Simulation summary

Compound	Symmetry	Method	V/N [Å3/atom]
MgSrGe	P-6m2	GGA-PBEsol	27